zinc-blende GaP [F-43m] by PBE+SOC -> cell volume V (Z = 4) 166.9 Å³
La₆AsSe₂S₃ [C2/m] by r2SCAN+rVV10 -> unit cell volume 644.6 Å³, number of atoms in the cell 24
BaCaSTe [P2₁/m] by DFT-PBEsol -> cell volume V 249.9 Å³, number of formula units Z 2
In2Se [P63/mmc] by DFT-PBEsol -> cell volume (6 atoms) 161.6 Å³
RhHg₂ [I4/mmm] by DFT (r2SCAN) -> conventional cell volume 112.9 Å³, number of atoms in the cell 6
SiS₂ [C2] by DFT (r2SCAN) -> unit cell volume (Z = 8) 622.1 Å³
SnGeO₄ [Cmmm] by DFT-PBE -> unit-cell volume 133.9 Å³, number of atoms in the cell 12, volume per atom 11.16 Å³
GaAlTe3 [Cc] by r2SCAN+rVV10 -> volume of the unit cell 628.6 Å³, number of formula units Z 4
TiTaC [Cmmm] by PET-OMat-S (machine-learned potential) -> unit cell volume 164.3 Å³, number of atoms in the cell 12, volume per atom 13.69 Å³
Li₇AsF₄ [I4/mmm] by hybrid DFT (HSE06) -> conventional cell volume (Z = 2) 256.1 Å³
Ni8SnGeSi6 [Amm2] by DFT-PBEsol -> unit cell volume 389.1 Å³, number of formula units Z 2
Na₄In₂Te₃ [R3̄m] by r2SCAN+rVV10 -> conventional cell volume (hexagonal axes) 847.3 Å³, number of atoms in the cell 27